Computed values

## SiSe2 (P21/c), (001) surface plane
r2SCAN+rVV10 results
surface energy: 0.10 J m-2

## HfVGe (I4/mmm), (001) surface plane, top layer Hf, then Ge
DFT (r2SCAN) results
surface energy: 2.03 J m-2

## Fe5Pt (Cmmm), (041) surface plane
DFT (r2SCAN) results
surface energy: 2.45 J m-2

## Ag3TaTe4 (P-43m), (100) surface
DFT (r2SCAN) results
remark: may be polar
surface energy: 0.38 J m-2

## CsCl-type ThBi, (221) surface plane
r2SCAN+rVV10 results
surface energy: 0.99 J m-2

## CaPbCu2SnTe4 (P1), (101) surface
r2SCAN+rVV10 results
surface energy: 0.40 J m-2

## Ti2Fe3Sb2 (R3m), (11-20) surface plane, t_film = 4.2 Å
DFT (r2SCAN) results
surface energy: 1.80 J m-2

## SrGa2(P2O7)2 (P-1), (001) surface plane, top layer a half layer of Ga, then O
DFT (r2SCAN) results
surface energy: 1.10 J m-2

## NbRuP (Pnma), (010) surface plane, t_film = 5.6 Å
r2SCAN+SOC results
remark: doubtful: it includes the strain energy of another functional's geometry
surface energy: 2.64 J m-2

## FeGa2S4 (P-3m1), (0001) surface
r2SCAN+rVV10 results
surface energy: 0.13 J m-2

## Fe4GeO8 (R3m), (01-15) surface plane
DFT (r2SCAN) results
remark: may be polar
surface energy: 1.10 J m-2

## Ca3Mg5Zn10 (Cc), (021) surface plane
DFT (r2SCAN) results
surface energy: 0.90 J m-2